Simulation summary

RbAt [No. 225]; r²SCAN+rVV10; energy above hull 0.0 meV/atom; density 4.71 g/cm³; formation energy with spin-orbit coupling -1.401 eV/atom
Al5C3N [No. 194], Al monovacancy, crystallographic site 4f, x/a = 1/3, y/b = 2/3, z/c = 0.05; r²SCAN with HSE06 band edges; zero phonon line (hole capture at charge -3) 1.37 eV; relaxation energy (hole capture at charge -3) 0.47 eV; classical barrier to nonradiative capture (hole capture at charge -3) 0.42 eV; emission peak if radiative (hole capture at charge -3) 0.89 eV